DFT results

[HSE06] AgScP2S6 in P-31c, (0001) surface, ending in 3 S over P, from the bulk band edges: surface electron affinity = 3.83 eV
[r²SCAN] Cu2InBSe4 in I-4, (101) surface, ending in Se over B, from the bulk band edges: surface electron affinity = 4.37 eV